Calculations on EuGa2H8 [P-1, No. 2] with DFT-r2SCAN yield a cell volume of 124.2 Å³ and a number of atoms in the cell of 11.
Calculations on ZrN [P63/mmc, No. 194] with DFT-PBE yield a cell volume of 50.47 Å³ and a number of formula units Z of 2.
Calculations on MgC2O4 [P21/c, No. 14] with r2SCAN+rVV10 yield a cell volume (Z = 2) of 137.9 Å³.
With PET-OMat-S (machine-learned potential), we obtain for Ru4Cu [Immm, No. 71] a cell volume (Z = 2) of 135.0 Å³ and a volume per atom of 13.50 Å³.
With r2SCAN+rVV10, we obtain for monoclinic CoGe a cell volume (Z = 8) of 205.4 Å³.
With DFT-r2SCAN, we obtain for MoNiB [Pnma, No. 62] a cell volume (12 atoms) of 122.4 Å³.
Calculations on KLuSe2 [P-3m1, No. 164] with mBEEF yield a cell volume (Z = 1) of 112.9 Å³.
Calculations on rhombohedral BaBiO3 [R-3, No. 148] with M06-SX yield a cell volume (hexagonal axes) of 498.8 Å³ and a number of atoms in the cell of 30.
Calculations on Ti2Mo3Al5 [P21/m, No. 11] with DFT-r2SCAN yield a cell volume of 307.0 Å³, a number of atoms in the cell of 20 and a volume per atom of 15.35 Å³.
Calculations on Y2Mg4C3Se [P21/m, No. 11] with DFT-r2SCAN yield a cell volume (Z = 8) of 1536 Å³ and a volume per atom of 19.20 Å³.
With DFT-PBEsol, we obtain for Pr2Zr2O5S2 [I4/mmm] a cell volume of 374.5 Å³ and a number of formula units Z of 2.
Calculations on ScPd6Te [P4/mmm, No. 123] with DFT-PBEsol yield a cell volume (8 atoms) of 126.0 Å³.
With PBE+D3(BJ), we obtain for BiSbSe3 [R3m, No. 160] a cell volume (hexagonal axes) of 407.9 Å³ and a number of atoms in the cell of 15.
With DFT-PBEsol, we obtain for LiY3 [P63/mmc, No. 194] a cell volume (Z = 2) of 228.9 Å³.
With DFT-r2SCAN, we obtain for Cu2IrO3 [C2/m] a cell volume of 282.5 Å³ and a number of atoms in the cell of 24.
Calculations on NbWPtCu [Pmm2] with DFT-r2SCAN yield a cell volume of 60.18 Å³ and a number of atoms in the cell of 4.
With r2SCAN-L, we obtain for HgMg3Se4 [P-43m, No. 215] a cell volume of 215.7 Å³ and a number of formula units Z of 1.
With r2SCAN+rVV10, we obtain for NbMo3O11 [Cm, No. 8] a cell volume (30 atoms) of 412.8 Å³ and a volume per atom of 13.76 Å³.
Calculations on C10H10Cl4N2Pt [C2/m, No. 12] with PET-MAD-S 1.6+D3(BJ) (machine-learned potential) yield a cell volume (Z = 2) of 612.5 Å³ and a volume per atom of 11.34 Å³.
Calculations on YbNi [Pnma, No. 62] with DFT-r2SCAN yield a cell volume of 157.4 Å³ and a number of atoms in the cell of 8.
Calculations on Nb4Ni [C2/m] with DFT-HSE06 yield a cell volume (10 atoms) of 164.0 Å³.
With r2SCAN+rVV10, we obtain for Pd2HfTaSe6 [P2/m, No. 10] a cell volume (20 atoms) of 458.6 Å³ and a volume per atom of 22.93 Å³.
Calculations on Na3LiFe4O12 [R3, No. 146] with DFT-r2SCAN yield a cell volume (hexagonal axes) of 631.8 Å³ and a number of atoms in the cell of 60.
With PET-OMat-S (machine-learned potential), we obtain for V5CdC2 [Immm, No. 71] a cell volume (16 atoms) of 195.0 Å³ and a volume per atom of 12.18 Å³.